- C4H6Ag2Mo4N6O13 in #2: r2SCAN+rVV10 Pugh's ratio B/G 2.43, longitudinal wave speed cL 3.87 km/s, shear wave velocity 1.99 km/s, average sound velocity 2.23 km/s, characteristic Debye temperature Θ 296 K, minimum lattice thermal conductivity κ_min 0.86 W m-1 K-1
- AgGa3Pt4Y2 in #115: r²SCAN Y-4d N(EF) per eV per Y atom 0.65, Pt-5d N(EF) per eV per Pt atom 0.19, Ag-4d N(EF) per eV per Ag atom 0.070, Ga-4s N(EF) per eV per Ga atom 0.063, Ga-4p N(EF) per eV per Ga atom 0.41
- NbMoTi6 in P4/mmm: r²SCAN (remark: doubtful: the cell is unstable against strain in DFT) elastic stiffness c44 36.27 GPa, ν (Hill average) 0.433
- ISbTe in #12: HSE06 + spin-orbit coupling Seebeck coefficient α at 600 K without doping -516 μV K⁻¹, Seebeck coefficient α at 900 K without doping -344 μV K⁻¹
- Br12CoSc7 in #148: HSE06 calculated band gap 0.7 eV
- Al2AsMnO8 in #65, temp. 600 K: r2SCAN+U grain-interior phonon thermal conductivity parallel to a at 100 nm grain size 8.5 W m-1 K-1, κL ∥ b (within one 100 nm grain) 6.4 W m-1 K-1, lattice contribution to the thermal conductivity along c within one grain of size 100 nm 14 W m-1 K-1
- Nb3TiV8 in #156: r²SCAN superconducting energy gap 0.68 meV, relative spread of SC gap values 36 %, London penetration depth λL 100 nm, ξ 31 nm, renormalized Sommerfeld coefficient γ0(1 + λep) 56 mJ/(K² mol of formula units), N(EF) for both spins 1.19 per eV per atom
- Au2Mg7Pt2 in #139: r²SCAN formation energy from the elements -0.6 eV per atom
- LuMgRbS3 in #63: r2SCAN+rVV10 formation energy from the elements -1.9 eV per atom
- CaNbO6Ta in #163: r²SCAN electric field gradient Vzz at O 0.88 ×10²¹ V/m², quadrupole asymmetry parameter for oxygen 0.12, O quadrupolar coupling magnitude 0.543 MHz, highest nuclear quadrupole resonance frequency of oxygen 0.163 MHz
- N2RhZr4 in #63: r²SCAN electric field gradient Vzz at Rh 12.5 ×10²¹ V/m², quadrupole asymmetry parameter for rhodium 0.74, electric field gradient Vzz at N -0.34 ×10²¹ V/m², quadrupole asymmetry parameter for nitrogen 0.31, N quadrupolar coupling magnitude 0.170 MHz, highest nuclear quadrupole resonance frequency of nitrogen 0.140 MHz
- C-type AlP3O9 in Cc: r²SCAN formation energy from the elements -2.5 eV per atom
- BaMgPd2 in #166: r²SCAN ε2^inter(3 eV) 8.2, ε2^inter(5 eV) 3.2
- AlKO8Se2 in #147: r²SCAN calculated minimum direct band gap 4.69 eV
- NiRuW2 in #25, uniaxially strained by +1% along [001]: AM05 mean Fermi speed 3.515 10⁵ m/s, strain-induced change in total energy 1.406 meV/atom, σ (uniaxial, tension positive) 3.427 GPa
- BaSrMnWO6 in F-43m, (111) surface, ending in half a plane of Mn over BaO3, from the bulk band edges: r2SCAN+U CBM depth below vacuum 1.0 eV
- WS2/WSSe bilayer: r2SCAN+rVV10 with HSE06 band edges conduction band offset (WS2 relative to WSSe) -0.467 eV
- Al2In4S9 in #185, carriers: electrons: HSE06 with spin-orbit coupling where it matters, over all directions average electron effective mass 0.67 m₀
- B4O7Pb in #31, holes: r2SCAN + spin-orbit coupling (PF/τ)_max (300 K) 6.2 ×10¹⁰ W/(m K² s), (PF/τ)_max (600 K) 18 ×10¹⁰ W/(m K² s), (PF/τ)_max (900 K) 31 ×10¹⁰ W/(m K² s)
- Br5KPa in #15: r2SCAN+rVV10 average Bader charge of K 0.88 e, average Bader charge of Pa 2.31 e, average Bader charge of Br -0.64 e
- ordered W0.5Mo0.5S2 in #164, temp. 600 K: r2SCAN+rVV10 phonon thermal conductivity 48 W m-1 K-1, isotopically pure κph 54 W m-1 K-1, lattice thermal conductivity of a polycrystal with 100 nm grains 22 W m-1 K-1, phonon thermal diffusivity 22 mm²/s, volumetric specific heat at constant volume 2.19 MJ/(m³ K), heat-capacity-weighted anharmonic linewidth-to-frequency ratio in percent 0.38
- Au4Cu2Zn5 in #10: r²SCAN maximum ρλ over the transport axes 14.7 ×10⁻¹⁶ Ω m²
- CdCu2SSnTe3 in #8: r2SCAN+rVV10 shortest Cu–S bond length 2.28 Å, shortest Sn–S bond length 2.49 Å, shortest Cd–S bond length 2.57 Å, shortest Cu–Te bond length 2.57 Å
- AlAuCu in #107: r²SCAN real part of the dielectric function at 633 nm -12, Im(ε) at 633 nm 18